{"formula": "cubic LiPt", "sg": "Pm-3m, cubic", "xc": "r2SCAN", "unit cell volume [Å³]": 24.98, "number of formula units Z": 1}
{"formula": "cubic Zn3CuO", "sg": "Pm-3m, cubic", "xc": "r2SCAN", "unit cell volume [Å³]": 67.43, "number of atoms in the cell": 5}